Crystal & Space group & Case & Method & Remark & Substitution energy [eV] \\
\hline
La₂ScRh₄Ge₃ & #21 & Zn on the Ge site (ZnGe) (5-fold site), 1 in 9 & r2SCAN+SOC & doubtful: it includes the strain energy of another functional's geometry & 1.3 \\
MgYPd₅P₂ & #123 & Ni on the Pd site (NiPd) (14-fold site), 1 in 20 & r2SCAN+rVV10 & - & 1.0 \\
ZrNb₃C₃ & #160 & Hf on the Zr site (HfZr), 1 in 4 & r2SCAN+SOC & - & -0.1 \\
hexagonal ScRuSi & - & Ga on the Si site (GaSi) (9-fold site), 1 in 9 & PET-MAD-S 1.6 (machine-learned potential) & - & 0.6 \\
A15 triniobium germanide & #223 & Sb on the Nb site (SbNb), 1 in 24 & r2SCAN+SOC & - & 0.4 \\
Ti₄TaRu & #12 & Zr on the Ti site (ZrTi) (next to 1 Ru), 1 in 24 & HSE06 & - & 0.6 \\
Mg5Rh6P & C2/m & Ni substituting for Rh (13-fold site), 1 in 12 & HSE06 & doubtful: it includes the strain energy of another functional's geometry & 0.8 \\
thortveitite-type scandium pyrosilicate & - & Cr on the Si site (CrSi), 1 in 8 & r2SCAN+rVV10 & - & 3.4 \\
ScPdGa4 & P21/m & Hg substituting for Ga (10-fold site), 1 in 16 & OFR2 & doubtful: it includes the strain energy of another functional's geometry & 0.5 \\
MnCo2Sn & Fm-3m & Pt substituting for Sn, 1 in 8 & AM05 & doubtful: it includes the strain energy of another functional's geometry & 1.2 \\
delafossite silver indium oxide & #166 & Ga on the Ag site (GaAg), 1 in 7 & mBEEF & doubtful: it includes the strain energy of another functional's geometry & -0.3 \\
CuHg2GaSe4 & I-4 & Zn substituting for Ga, 1 in 5 & r2SCAN+rVV10 & - & 0.4 \\
Ge5Te6 & C2/m & Sb substituting for Ge (site 2 of 3), 1 in 15 & OFR2 & doubtful: it includes the strain energy of another functional's geometry & -0.1 \\
Al7PAs6 & Cm & Ge substituting for As (site 6 of 6), 1 in 18 & r2SCAN & - & 2.3 \\
ScFeGe & I4/mmm & Si substituting for Ge, 1 in 10 & PBEsol & - & -0.2 \\
Hf₂GaAs₃ & #115 & Al on the Ga site (AlGa), 1 in 8 & r2SCAN+SOC & doubtful: it includes the strain energy of another functional's geometry & -0.1 \\